First-principles data

Task: estimate the DFT (r2SCAN) result for B4 Ir3 Pd2 Y2 [Fmmm].
Answer: nearest neighbours (Ir–B) 2.11 Å, nearest neighbours (Pd–B) 2.34 Å and nearest neighbours (Y–B) 2.82 Å

Q: What does r2SCAN with HSE06 band edges give for a lutetium vacancy defect in Lu2 O11 Ti4 [C2/c] (remark: further charges may be stable)?
A: The transition level above valence band (+3/+2) is 0.57 eV, the transition level below conduction band (+3/+2) is 4.23 eV, the transition level above valence band (+2/+1) is 1.56 eV, the transition level below conduction band (+2/+1) is 3.25 eV, the transition level above valence band (+1/-3) is 1.58 eV and the transition level below conduction band (+1/-3) is 3.22 eV.